{"formula": "NbTaLa2O8", "sg": "P2, monoclinic", "xc": "GGA-PBEsol", "unit cell volume (12 atoms) [Å³]": 162.2, "volume per atom [Å³]": 13.52}
{"formula": "Sc2CuSn", "sg": "F-43m", "xc": "GGA-PBEsol", "unit cell volume (Z = 4) [Å³]": 309.1}
{"formula": "K2PtTe3O12", "sg": "R-3m", "xc": "r²SCAN", "unit cell volume (hexagonal axes, Z = 3) [Å³]": 766.8}
{"formula": "ordered Mg0.875Hg0.125O", "sg": "Pmmm, orthorhombic", "xc": "r²SCAN", "unit cell volume (16 atoms) [Å³]": 160.6, "volume per atom [Å³]": 10.04}
{"formula": "YAl3", "sg": "I4/mmm", "xc": "r²SCAN", "unit cell volume [Å³]": 159.4, "number of formula units Z": 2}
{"formula": "bcc Au", "xc": "optB88-vdW", "unit cell volume (2 atoms) [Å³]": 35.86, "volume per atom [Å³]": 17.93}
{"formula": "SrZnO", "sg": "C2/m", "xc": "r²SCAN", "unit cell volume (Z = 52) [Å³]": 2557}
{"formula": "RuTi3", "sg": "P4/mmm, tetragonal", "xc": "PET-OMat-S (machine-learned potential)", "unit cell volume [Å³]": 63.50, "number of atoms in the cell": 4}
{"formula": "BeNi2Si2", "sg": "P3m1, trigonal", "xc": "r²SCAN", "unit cell volume (5 atoms) [Å³]": 56.70}
{"formula": "SrGeO2", "sg": "P2_1, monoclinic", "xc": "r²SCAN", "unit cell volume [Å³]": 1315, "number of atoms in the cell": 80}
{"formula": "gamma-V2LiO5", "xc": "r2SCAN+U", "unit cell volume [Å³]": 370.2, "number of formula units Z": 4, "volume per atom [Å³]": 11.57}
{"formula": "GaCuNiPd", "sg": "I-4m2, tetragonal", "xc": "HSE", "unit cell volume [Å³]": 101.7, "number of atoms in the cell": 8}
{"formula": "monoclinic Ga2O3", "xc": "GGA-PBE", "unit cell volume (20 atoms) [Å³]": 221.8}
{"formula": "WGa2CaTe6", "sg": "P1, triclinic", "xc": "r²SCAN", "unit cell volume [Å³]": 2752, "number of atoms in the cell": 80, "volume per atom [Å³]": 34.40}
{"formula": "Pb2TlTe2Cl", "sg": "I4/mmm, tetragonal", "xc": "r²SCAN", "unit cell volume (Z = 2) [Å³]": 418.4}
{"formula": "Sn2Ag3Ni3", "sg": "Pmm2, orthorhombic", "xc": "MACE-MPA-0 (machine-learned potential)", "unit cell volume (8 atoms) [Å³]": 129.0}
{"formula": "Ru3Si", "sg": "Fm-3m, cubic", "xc": "r²SCAN", "unit cell volume [Å³]": 216.6, "number of formula units Z": 4, "volume per atom [Å³]": 13.54}
{"formula": "Ta2Si4C5Ge", "sg": "P3m1, trigonal", "xc": "rev-vdW-DF2", "unit cell volume [Å³]": 150.9, "number of atoms in the cell": 12, "volume per atom [Å³]": 12.57}
{"formula": "ZnRu4Hf3", "sg": "R-3m, rhombohedral", "xc": "HSE", "unit cell volume (hexagonal axes) [Å³]": 382.4, "number of atoms in the cell": 24}
{"formula": "In3B2P2As3", "sg": "R3m, rhombohedral", "xc": "r2SCAN+D3(BJ)-ATM+SOC", "unit cell volume (hexagonal axes, Z = 3) [Å³]": 635.1}
{"formula": "SnMgO2", "sg": "P2_1/m, monoclinic", "xc": "GGA-PBEsol", "unit cell volume (Z = 2) [Å³]": 127.0}
{"formula": "C14H4Te12", "sg": "P-1, triclinic", "xc": "r2SCAN+D3(BJ)", "unit cell volume (Z = 1) [Å³]": 626.0}
{"formula": "Ta3ZrSi4", "sg": "Pmm2, orthorhombic", "xc": "GGA-PBE", "unit cell volume [Å³]": 132.9, "number of atoms in the cell": 8}
{"formula": "LiZnPTe3Se", "sg": "P1", "xc": "rev-vdW-DF2", "remark": "doubtful: the cells may differ in a second way, such as a distortion that only some of them made, so their differences needn't come from the stated change", "unit cell volume [Å³]": 207.7, "number of formula units Z": 1}